{"compound": "BaIrCuAl5", "space_group": "Imm2, #44", "method": "r2SCAN meta-GGA", "ΔH_f [eV per atom]": -0.53}
{"compound": "MoFeNiIr", "space_group": "I-4m2", "method": "r2SCAN + SOC", "orbital contribution to the Ir magnetic moment with spins oriented along the a axis [μ_B]": 0.015}
{"compound": "Ta2NbRu", "space_group": "P4/mmm, #123", "method": "r2SCAN meta-GGA", "ρλ along the worst axis [×10⁻¹⁶ Ω m²]": 17.7}
{"compound": "MgFe3O(PO4)3", "space_group": "P21/m", "method": "r2SCAN+U", "net magnetization [Bohr magnetons per atom]": 0.25}